formula	symmetry	functional	remark	result
orthorhombic O15 P4 Si1 Y2	P2_12_12	DFT (r2SCAN)	signs depend on the cell's orientation	Pockels coefficient (r41) -0.60 pm/V; Pockels coefficient (r52) -0.29 pm/V; Pockels coefficient (r63) -0.13 pm/V
tetragonal Be1 Se2 Zn1	I-42d	DFT (r2SCAN)	signs depend on the cell's orientation	Pockels coefficient (r63) -1.20 pm/V; Pockels coefficient (r41) -0.97 pm/V
MgCd2Te3	Cc	r2SCAN and r2SCAN+rVV10	signs depend on the cell's orientation	Pockels coefficient (r33) 5.15 pm/V; Pockels coefficient (r21) 3.57 pm/V; Pockels coefficient (r62) 3.50 pm/V; Pockels coefficient (r11) -3.40 pm/V; Pockels coefficient (r23) -2.50 pm/V; Pockels coefficient (r42) -2.46 pm/V